DFT results

* CoAuS₂ in R3̄m: r2SCAN shifted to the HSE06 gap refractive index at 589 nm (across c) 3.63, refractive index at 589 nm (along c) 3.76